- TaMo2 (Fd-3m): PBEsol volume 17 Å³ per atom
- Cs₂CuMoS₄ (Fddd): r2SCAN+rVV10 volume 29 Å³ per atom
- La2TiVO6 (P21/c), (010) surface, ending in O over O and La, from the bulk band edges: r2SCAN+U E_vac − E_VBM 3.5 eV
- LaPt₃Si₂ (C2/m): r2SCAN plasma frequency ω_p 2.66 eV, √⟨v_F²⟩ 3.30 ×10⁵ m/s, ρλ 26.1 ×10⁻¹⁶ Ω m², lowest Drude plasma frequency 1.92 eV, largest principal plasma frequency 3.27 eV, product of resistivity and electron mean free path along the most favourable axis 18.9 ×10⁻¹⁶ Ω m²
- AgAuTe₂ (Immm): r2SCAN+rVV10 total DOS at the Fermi energy calculated with SOC 0.27 per eV per atom
- SrZnNiO₃ (Pmmm): r2SCAN+U ΔE_f -1.9 eV per atom
- Sr2MgIr3Sn4 (P-4m2): r2SCAN total DOS at the Fermi energy calculated with SOC 0.61 per eV per atom
- CdBr2 on HfNI: HSE06 with r2SCAN's spin-orbit shift computed band gap E_g of HfNI 1.37 eV, computed band gap E_g of CdBr₂ 4.38 eV
- vertical Bi₂Te₃/phosphorene heterostructure of monolayers: r2SCAN+rVV10 with HSE06 band edges conduction band offset (Bi₂Te₃ relative to phosphorene) -1.19 eV
- CdSe(100) [F4̄3m]/Ge(100) [Fd3̄m] heterostructure: r2SCAN+rVV10 with HSE06 band edges valence band offset (CdSe relative to Ge) -1.37 eV, conduction band offset (CdSe relative to Ge) -0.653 eV; vs lab value: the interface of Ge with CdSe: valence band offset 1.3 eV (Ge's edge is the higher, amorphous Ge on cleaved CdSe, staggered gaps, photoemission), conduction band offset 0.23 eV (Ge's edge is the higher, amorphous Ge on cleaved CdSe, staggered gaps, photoemission)
- film of NiAs(101̄0) [P6₃/mmc] on NiGe(001) [Pnma]: r2SCAN+rVV10 work of separation per unit area 1.87 J/m², shortest distance across the interface 2.30 Å, contact potential difference (CPD) 0.490 eV
- Pa₂PN₅ (C2/c): r2SCAN volume 14 Å³ per atom
- Hg₂AsCl₂ (C2/m): r2SCAN+rVV10 and r2SCAN Fröhlich coupling constant α for electrons 1.66, E_b (electron polaron) 26 meV, electron-polaron mass m_pol 0.40 m_0, dimensionless Fröhlich hole–phonon coupling constant 3.02, binding energy of the hole polaron 47 meV, polaron effective mass m_p* (holes) 2.0 m_0
- Fe7Al4Ge6 (Im-3m): r2SCAN Fe-3d N(E_F) per eV per Fe atom 0.66, Al-3p N(E_F) per eV per Al atom 0.052, Ge-4s N(E_F) per eV per Ge atom 0.013, Ge-4p N(E_F) per eV per Ge atom 0.069
- Ba₃Sr₂In₃ (Immm): r2SCAN plasma frequency ω_p 2.47 eV, √⟨v_F²⟩ 3.77 ×10⁵ m/s, ρλ 33.2 ×10⁻¹⁶ Ω m², lowest Drude plasma frequency 0.99 eV, largest principal plasma frequency 3.60 eV, product of resistivity and electron mean free path along the most favourable axis 17.3 ×10⁻¹⁶ Ω m²
- K₃HBr₂ (P3̄m1): r2SCAN+rVV10 number of 3p electrons per potassium atom in filled states 6.0, occupied K 3p band centre relative to the VBM -12.82 eV, number of 1s electrons per hydrogen atom in filled states 1.6, occupied H 1s band centre relative to the VBM -0.15 eV, number of 4p electrons per bromine atom in filled states 5.8, occupied Br 4p band centre relative to the VBM -1.89 eV